DFT results

We ran VASP (PBE) on garnet phosphor {Ca8Lu4}[Hf8](Al12)O48 activated with cerium and found that its cell constant of the host material (a) is 12.485 Å and its optical emission energy is 2.880 eV.

We ran r2SCAN on VZnKO4 (Cc) and found that its B_0 is 35 GPa.

When ordered W0.5Mo0.5C (P-6m2) is calculated with SevenNet-0 (machine-learned potential), the E_f is -0.09 eV per atom.

We ran vdW-DF-cx on ordered Ta0.5Nb0.5W (P4/mmm) and found that its DOS within ~0.2 eV of E_F is 0.639 states/eV per atom and its average electron speed at the Fermi level is 7.127 10⁵ m/s.

When GaSrGeH (P3m1) (+1.5% biaxial strain in the (0001) plane, other dimensions held) is calculated with LDA, the strain-induced change in total energy is 4.528 meV per atom and the mean in-plane stress σ_∥ (positive = tensile) is 2.536 GPa.

When GeSiO4 (F-43m) is calculated with PBEsol, the min. optical phonon freq. at Γ (imag. as negative) is -126.8 cm^-1.

We ran LDA on L12 Al3Sc (Pm-3m) (at 5 GPa) and found that its computed band gap E_g is 0.00 eV.

When CuLuGe (P63mc) is calculated with r2SCAN, the ρ is 9.76 g cm⁻³, the energy relative to the most stable decomposition products is -60 meV per atom, the cohesive energy E_c is 4.74 eV per atom and the total density of states (TDOS) at E_F is 0.12 per eV per atom.

We ran r2SCAN on MnIrPt (P4mm) and found that its ρ is 16.93 g cm⁻³, its energy relative to the most stable decomposition products is 86 meV per atom, its cohesive energy E_c is 5.77 eV per atom and its total density of states (TDOS) at E_F is 0.49 per eV per atom.

We ran r2SCAN on TiIrSn (F-43m) and found that its spectral bandwidth of optical hyperbolicity is 0.00 eV, its chroma C* is 8, its CIELAB L* is 80, its CIE a* is -4, its CIE b* is 6 and its smallest eigenvalue of the plasma frequency tensor is 3.06 eV.

We ran r²SCAN+rVV10 on Mn2Sb2Te5 (P-3m1) and found that its net magnetization is 0.00 Bohr magnetons per atom.

We ran r²SCAN+rVV10 on K3Tl3Pb2 (R-3m) and found that its E_f is -0.08 eV per atom.

We ran WC on zinc blende ZnO and found that its harmonic mean of the directional hole effective masses is 0.338 mₑ. Experimentally, ZnO (wurtzite, P63mc) has a hole mass of 0.59 m_e (single value).

We ran r²SCAN+rVV10 on CdCa3S4 (Pmmm) and found that its net magnetization is 0.00 Bohr magnetons per atom.

We ran PBE on HfSiC2 (P-4m2) (-1% uniaxial strain along [100]) and found that its strain-induced change in total energy is 1.247 meV per atom and its stress along the uniaxial loading direction (positive for tension) is -2.566 GPa.

When FeF4 (P42/mnm) is calculated with r²SCAN+U, the magnetic polarization J is 0.00 T and the E(lowest non-FM order) − E(FM) is -110 meV per magnetic atom.

When MoNb (Pm-3m) is calculated with r2SCAN, the λ is 0.289 and the mean free path of electrons at 300 K is 15.45 nm.

When Zr5Sb3As (P63/mcm) is calculated with PBEsol, the direction-averaged CLTE (PBEsol, full QHA, T = 300 K) is 11.0 ×10⁻⁶ K⁻¹ and the PBEsol percentage of the other modes' thermal expansion cancelled at 300 K by phonons that stiffen on expansion is 0.0 %.

When InLuSe2 (R-3m) is calculated with r²SCAN+rVV10, the V/N is 26.9 Å^3/atom.

When K2Mg2(CO3)3 (R32) is calculated with r²SCAN+rVV10, the B_0 is 81 GPa.

We ran r²SCAN+rVV10 on CuBiTeSe (P63mc) and found that its E_f is -0.21 eV per atom.

We ran r2SCAN on double perovskite YBa2SbO6 and found that its ρ is 6.44 g cm⁻³, its energy relative to the most stable decomposition products is -110 meV per atom and its cohesive energy E_c is 5.73 eV per atom.

When B1 BaS (+1.6% biaxial strain in the (001) plane) is calculated with PET-OMat-S+D3(BJ) (machine-learned potential), the min. optical phonon freq. at Γ (imag. as negative) is 127.0 cm^-1, the directionally averaged lattice thermal conductivity κ_L at 300 K is 5.341 W/(m·K), the basal-plane (⊥ c) lattice thermal conductivity at T = 300 K is 4.928 W/(m·K), the κ_L,c(300 K) is 6.168 W/(m·K) and the orientation-averaged phonon thermal conductivity at 300 K for isotopically pure material is 5.367 W/(m·K).

We ran HSE06 on MoCa2SrO6 (P-1) and found that its computed smallest direct band-gap energy E_g,dir is 3.92 eV.